La4MgRh6Ge6 in No. 229
functional: PET-MAD, quasi-harmonic to first order, at constant pressure, on a structure that the potential relaxed and DFT didn't
heat capacity at constant pressure at 300 K by a learned potential: 413 J/(mol K)

TmHg2Zn in No. 225
functional: a learned potential, quasi-harmonic to first order, at constant pressure, on a structure that the potential relaxed and DFT didn't
heat capacity at constant pressure at 300 K by a learned potential: 103.6 J/(mol K)

MgTcSi in No. 129
functional: a learned potential, quasi-harmonic to first order, at constant pressure, on a structure that the potential relaxed and DFT didn't
heat capacity at constant pressure at 300 K by a learned potential: 67.8 J/(mol K)

LiSc2In in No. 225
functional: a learned potential, quasi-harmonic to first order, at constant pressure, on a structure that the potential relaxed and DFT didn't
heat capacity at constant pressure at 300 K by a learned potential: 93.2 J/(mol K)

Lu2SnC in No. 194
functional: a learned potential, quasi-harmonic to first order, at constant pressure, on a structure that the potential relaxed and DFT didn't
heat capacity at constant pressure at 300 K by a learned potential: 90.4 J/(mol K)

KMo3Te3 in No. 176
functional: a learned potential, quasi-harmonic to first order, at constant pressure, on a structure that the potential relaxed and DFT didn't
heat capacity at constant pressure at 300 K by a learned potential: 168.7 J/(mol K)

Zr3Nb2AlSn3 in No. 193
functional: a learned potential, quasi-harmonic to first order, at constant pressure, on a structure that the potential relaxed and DFT didn't
heat capacity at constant pressure at 300 K by a learned potential: 212.4 J/(mol K)

Sc2W3Si4 in No. 14
functional: a learned potential, quasi-harmonic to first order, at constant pressure, on a structure that the potential relaxed and DFT didn't
heat capacity at constant pressure at 300 K by a learned potential: 196.2 J/(mol K)

LuMnRh2 in No. 225
functional: a learned potential, quasi-harmonic to first order, at constant pressure, on a structure that the potential relaxed and DFT didn't
heat capacity at constant pressure at 300 K by a learned potential: 97.2 J/(mol K)

Al3VO7 in No. 160
functional: PET-OMat, quasi-harmonic to first order, at constant pressure (on a structure that the potential relaxed and DFT didn't)
heat capacity at constant pressure at 300 K by a learned potential: 190 J/(mol K)

TaSbAs in No. 12
functional: PET-OMAD, quasi-harmonic to first order, at constant pressure (on a structure that the potential relaxed and DFT didn't)
heat capacity at constant pressure at 300 K by a learned potential: 72.0 J/(mol K)

BaPd4Sb12 in No. 204
functional: a learned potential, quasi-harmonic to first order, at constant pressure, on a structure that the potential relaxed and DFT didn't
heat capacity at constant pressure at 300 K by a learned potential: 418 J/(mol K)